DFT results

1. MoC in P42mc: r2SCAN net moment 0.00 μB/formula unit
2. Mn4Si3 in No. 63: r2SCAN (remark: the magnetic order is undecided) total spin moment 1.16 μB per formula unit
3. La2MgNiO6 in No. 148: r2SCAN+U net magnetic moment 0.00 μB/formula unit
4. cotunnite Cl2Pb: PBE total spin moment 0.00 μB/formula unit
5. Sn3GeW4O16 in R3: HSE06 net magnetic moment 0.00 μB per formula unit
6. KO4Re in No. 88: PBE magnetic moment 0.00 μB per formula unit
7. AgNiF3 in Pnma: r2SCAN magnetic moment per formula unit 0.00 μB
8. BaCa2 in No. 164: r2SCAN+rVV10 (remark: the magnetic order is undecided) total magnetic moment 0.2 μB/formula unit
9. Rb2LiNdH5 in P4/nmm: PBE (remark: 4f moments left out) total spin moment per formula unit 0.00 μB
10. AlCoNiRu in No. 119: PBEsol (remark: another spin order may be lower) net moment per formula unit 2.35 μB
11. Ir3Ta in No. 223: PBE total magnetic moment 0.00 μB per formula unit
12. AlInO3 in No. 194: HSE06 magnetic moment 0.00 μB per formula unit
13. IrPt5Sn2 in No. 107: r2SCAN total spin moment 0.00 μB/formula unit
14. CuO16Pt7 in No. 2: r2SCAN total spin moment 2.93 μB per formula unit
15. Y2AlCr2F15 in Pba2: r2SCAN (remark: the magnetic order is undecided) total magnetic moment 0.00 μB/formula unit
16. Ba2BeP2 in No. 72: PBE net moment 0.00 μB/formula unit